Calculated properties

tetragonal bismuth (P4/nmm, tetragonal) was studied in PBE, where its unit-cell volume equals 70.19 Å³ and its number of atoms in the cell equals 2.

Within PBE, tetragonal Cr₉FeSi₆ (I4/m, tetragonal) is found to have a unit cell volume (Z = 2) of 388.5 Å³ and a volume per atom of 12.14 Å³.

tetragonal LuPtBi (P4/nmm, tetragonal) was studied in PET-OMAD-S (machine-learned potential), where its unit cell volume (Z = 2) equals 151.0 Å³.

Within PET-MAD-S 1.6 (machine-learned potential), rhombohedral Pb₄CdSe₅ (R3̄m, rhombohedral) is found to have a volume of the unit cell (hexagonal axes, Z = 3) of 844.0 Å³ and a volume per atom of 28.13 Å³.

tetragonal Pb₂MgMoO₆ (I4/m, tetragonal) was studied in PBE, where its unit cell volume (20 atoms) equals 263.7 Å³ and its volume per atom equals 13.18 Å³.

Within r²SCAN+rVV10, La8P4S3 (R-3m) is found to have a volume of the conventional unit cell (hexagonal axes, Z = 3) of 1265 Å³ and a volume per atom of 28.12 Å³.

Within PBEsol, orthorhombic Zr₄RhCu (Cmmm, orthorhombic) is found to have a cell volume of 224.6 Å³, a number of formula units Z of 2 and a volume per atom of 18.72 Å³.

Within PET-OMat-S+D3(BJ) (machine-learned potential), rhombohedral InGa₃Te₂Se₂ (R3m, rhombohedral) is found to have a cell volume (hexagonal axes) of 679.1 Å³ and a number of formula units Z of 3.